Compound  Space group  Functional  Remark  Result
Hf4PdHg  P4/mmm  r2SCAN+rVV10  -  unit cell volume (6 atoms) 120.8 Å³
Si3Ge5  Pm  r2SCAN meta-GGA  -  cell volume 173.5 Å³; number of formula units Z 1
ZrNi2P2  I4/mmm  r2SCAN meta-GGA  -  cell volume 129.0 Å³; number of formula units Z 2
ReB4 (rhenium tetraboride)  P63/mmc  r2SCAN meta-GGA  -  conventional cell volume (Z = 2) 80.10 Å³; volume per atom 8.010 Å³
InGa2N3  I-4m2  DFT (PBE)  -  unit cell volume (12 atoms) 157.2 Å³; volume per atom 13.10 Å³
HfVF6  I4/mmm  DFT (PBEsol)  -  volume of the unit cell 261.4 Å³; number of atoms in the cell 16
Hf5Ni5Al3Sb2  C2  r2SCAN meta-GGA  -  unit-cell volume (Z = 2) 533.1 Å³
Sr2CoRuFe2Si4  C222  MACE-MPA-0 (machine-learned potential)  -  unit cell volume 347.1 Å³; number of formula units Z 2; volume per atom 17.36 Å³
ThNCl  P4/nmm  r2SCAN+rVV10  -  unit cell volume (6 atoms) 115.4 Å³
Ga4C3  R-3m  r2SCAN meta-GGA  -  cell volume V (hexagonal axes) 258.8 Å³; number of atoms in the cell 21
CsRb2Au3Sb2  R-3m  r2SCAN meta-GGA  -  unit cell volume (hexagonal axes, 24 atoms) 831.3 Å³
Cu4TiTe4  I-42m  r2SCAN meta-GGA  -  unit cell volume 427.0 Å³; number of atoms in the cell 18
Cs2HgSn3S8  P212121  AM05  it relaxed far from the starting structure  cell volume V (56 atoms) 1914 Å³
NaCuTiO3  C2/m  r2SCAN meta-GGA  -  unit cell volume (24 atoms) 350.9 Å³; volume per atom 14.62 Å³
KBO2  R-3c  rev-vdW-DF2  -  unit-cell volume (hexagonal axes, 72 atoms) 1016 Å³; volume per atom 14.11 Å³
MnFe5PtCo  Amm2  GAM  -  cell volume V 206.8 Å³; number of atoms in the cell 16
Ga6S6Te2Se  C2/m  rev-vdW-DF2  -  unit cell volume (Z = 2) 633.2 Å³; volume per atom 21.11 Å³
Mn2Ge3O8  C2/m  r2SCAN+U  -  conventional cell volume (26 atoms) 279.0 Å³; volume per atom 10.73 Å³
Ta4BeSi3As4  Amm2  r2SCAN meta-GGA  -  unit cell volume 377.3 Å³; number of atoms in the cell 24
FeZnSSe  Cm  DFT (PBE)  -  volume of the unit cell (8 atoms) 168.1 Å³
Mn2CuNiSe4  P-42m  DFT (PBEsol)  -  unit cell volume 162.4 Å³; number of formula units Z 1
SmRu2Si2  I4/mmm  r2SCAN meta-GGA  -  cell volume (Z = 2) 169.4 Å³
HfRh3  Pm-3m  DFT (PBEsol)  -  volume of the conventional unit cell (4 atoms) 58.99 Å³
HfZrSe2Te2  P2/m  rVV10  -  unit-cell volume 172.7 Å³; number of formula units Z 1